Computed values

Within PET-OMat-S (machine-learned potential), trigonal CsGaPH (P3m1, trigonal) is found to have a volume of the conventional unit cell of 95.47 Å³ and a number of formula units Z of 1.
orthorhombic BaZnO2 (Cmcm, orthorhombic) was studied in optB88-vdW, where its cell volume V equals 253.8 Å³, its number of formula units Z equals 4 and its volume per atom equals 15.86 Å³.